Computed values

interface between Si$_{0.8}$Zr$_{0.2}$O$_{1.45}$N$_{0.36}$ and 4H-SiC; r²SCAN with hybrid band edges (remark: a learned potential made the glass); valence band offset of 4H-SiC with respect to Si$_{0.8}$Zr$_{0.2}$O$_{1.45}$N$_{0.36}$: 1.747 eV
crystalline MoTaN$_{2}$/HfSiO$_{4}$, interfacial oxygen 2 nm⁻²; r²SCAN with HSE06 band edges (remark: a learned potential made the glass; doubtful); hole injection barrier: 4.392 eV